DFT results

According to r2SCAN, YScMg (P4/nmm) has a formation energy of 0.00 eV/atom. At the r2SCAN level, a neutral native Zn interstitial (Zn_{i}) in HgZnTe2 (P1) (relative to the pure elements, supercell of 24 atoms) shows a formation energy of 0.61 eV. According to r2SCAN, Ti4C3P (R-3m) has a mean interband ε2 from 800 to 2500 nm of 25. According to r2SCAN, MgNiZn (I4mm) has a colour CIELAB (L*) of 73, a colour CIELAB (a*) of 6, a colour CIELAB (b*) of -9 and a colour CIELAB (C*) of 11.